Calculations on CsKS (#129) with DFT-r2SCAN yield a conventional cell volume of 217.4 Å³ and a number of atoms in the cell of 6. Calculations on 2H-AgInO2 (P63/mmc) with PET-OMAD-S+D3(BJ) (machine-learned potential) yield a conventional cell volume of 114.8 Å³ and a number of atoms in the cell of 8. With DFT (LDA), we obtain for AgIn₄AlSe₈ (#111) a conventional cell volume of 370.9 Å³ and a number of formula units Z of 1. Calculations on Au2CdGeS4 (I-42m) with vdW-DF3-opt2 yield a unit cell volume of 364.2 Å³ and a number of atoms in the cell of 16. With r²SCAN+rVV10, we obtain for Na6O2(O2) (C2/m) a cell volume V of 279.8 Å³, a number of formula units Z of 2 and a volume per atom of 13.99 Å³. With DFT-r2SCAN, we obtain for Rb₂PdP₂ (#63) a cell volume (20 atoms) of 579.2 Å³. With DFT-HSE06, we obtain for tungsten diselenide (#136) a cell volume V (Z = 2) of 125.6 Å³. Calculations on HfAu₂Al (#225) with DFT (LDA) yield a cell volume V of 274.2 Å³ and a number of formula units Z of 4. Calculations on Li₂TaIr₄Al (#123) with DFT-r2SCAN yield a unit cell volume of 107.8 Å³ and a number of formula units Z of 1. With DFT-r2SCAN, we obtain for Na₂InI₃ (#71) a cell volume of 445.3 Å³ and a number of atoms in the cell of 12. With DFT-r2SCAN, we obtain for LuC (#225) a volume of the conventional unit cell (Z = 4) of 115.9 Å³. With PET-OMat-S (machine-learned potential), we obtain for V₉Mo₄ (#166) a volume of the conventional unit cell (hexagonal axes) of 558.8 Å³, a number of formula units Z of 3 and a volume per atom of 14.33 Å³. With DFT-r2SCAN, we obtain for Sc₃GaN₄ (#65) a volume of the unit cell of 176.2 Å³, a number of formula units Z of 2 and a volume per atom of 11.01 Å³. With r²SCAN+U, we obtain for MgMn₅O₈ (#119) a volume of the unit cell of 311.6 Å³ and a number of atoms in the cell of 28. Calculations on ilmenite-type CuVO₃ (#148) with PET-OMat-S+D3(BJ) (machine-learned potential) yield a conventional cell volume (hexagonal axes, 30 atoms) of 300.7 Å³ and a volume per atom of 10.02 Å³. Calculations on InBiO₂ (#194) with DFT-r2SCAN yield a conventional cell volume of 134.4 Å³, a number of formula units Z of 2 and a volume per atom of 16.81 Å³. Calculations on VNi₆Sb (#123) with DFT-r2SCAN yield a unit cell volume of 94.00 Å³, a number of atoms in the cell of 8 and a volume per atom of 11.75 Å³. Calculations on SnSi₅ (#36) with rSCAN yield a unit cell volume (24 atoms) of 568.1 Å³ and a volume per atom of 23.67 Å³. Calculations on InS (C2/m) with PBE+D3(BJ) yield a unit-cell volume of 183.6 Å³, a number of atoms in the cell of 8 and a volume per atom of 22.95 Å³. With DFT-r2SCAN, we obtain for TiNb₅C₃ (#157) a unit cell volume (Z = 1) of 125.3 Å³. Calculations on Cu₄AlGa₂BS₈ (#5) with PET-OMAD-S (machine-learned potential) yield a unit cell volume of 544.3 Å³ and a number of formula units Z of 2. Calculations on Al₂In₂AsSb₃ (#38) with DFT (LDA) yield a unit cell volume of 469.6 Å³ and a number of formula units Z of 2. Calculations on Rb2WBr6 (Fm-3m) with DFT-PBEsol yield a unit-cell volume of 1107 Å³ and a number of atoms in the cell of 36. With DFT-PBE, we obtain for YAlO3 (R-3) a volume of the unit cell (hexagonal axes) of 346.2 Å³ and a number of formula units Z of 6.